Calculated properties

| Crystal | Space group | Theory | Result |
|---|---|---|---|
| cubic BaO3Sn | - | PET-OMat-S (machine-learned potential) | volume of the conventional unit cell (5 atoms) 73.51 Å³ |
| AgCu6Pt | P4/mmm, #123 | DFT-PBEsol | volume of the conventional unit cell 100.0 Å³; number of formula units Z 1; volume per atom 12.51 Å³ |
| D019 Ni3Sn | - | SevenNet-l3i5 (machine-learned potential) | volume of the conventional unit cell 103.4 Å³; number of atoms in the cell 8; volume per atom 12.92 Å³ |
| Cd3Zn3S4Se2 | C2 | DFT-PBEsol | volume of the conventional unit cell 548.3 Å³; number of atoms in the cell 24 |
| Co2GeSiY2 | Imma, #74 | DFT-PBEsol | volume of the conventional unit cell 411.9 Å³; number of formula units Z 4 |
| Al2In6O | Fm-3m, #225 | DFT-PBEsol | volume of the conventional unit cell (Z = 4) 799.3 Å³ |
| InSbSe3 | R3m, #160 | r2SCAN+D3(BJ) | volume of the conventional unit cell (hexagonal axes, 15 atoms) 393.8 Å³ |
| ReS2Te2W | Cm, #8 | BEEF-vdW | volume of the conventional unit cell (24 atoms) 554.7 Å³ |
| BaEu4Y | P4/mmm, #123 | DFT-r2SCAN | volume of the conventional unit cell (6 atoms) 263.2 Å³; volume per atom 43.86 Å³ |
| In4Sn3 | R-3m, #166 | DFT-r2SCAN | volume of the conventional unit cell (hexagonal axes) 567.4 Å³; number of formula units Z 3 |
| Cd3Cl8Sr | R-3m, #166 | r2SCAN+rVV10 | volume of the conventional unit cell (hexagonal axes) 943.6 Å³; number of atoms in the cell 36 |
| CsCl-type MgRh | - | PET-OMAD-S (machine-learned potential) | volume of the conventional unit cell 29.25 Å³; number of atoms in the cell 2; volume per atom 14.63 Å³ |
| Ca3Ge4MgO12 | Pm, #6 | DFT-PBEsol | volume of the conventional unit cell (Z = 1) 203.5 Å³; volume per atom 10.17 Å³ |
| In4N2PSb | P-4m2, #115 | MACE-MPA-0 (machine-learned potential) | volume of the conventional unit cell 178.8 Å³; number of formula units Z 1 |
| Gd2MoO2 | I4/mmm, #139 | SevenNet-0 (machine-learned potential) | volume of the conventional unit cell (10 atoms) 203.8 Å³ |
| MoNbSe8W2 | Pmm2, #25 | GFN1-xTB (tight binding) | volume of the conventional unit cell 223.9 Å³; number of formula units Z 1; volume per atom 18.66 Å³ |